First-principles data

r²SCAN predicts that intermetallic Y₂Ni₂Ga in Immm has a rms displacement at 298 K (Ga, a) of 0.079 Å, a rms displacement at 298 K (Ga, b) of 0.082 Å and a rms displacement at 298 K (Ga, c) of 0.102 Å.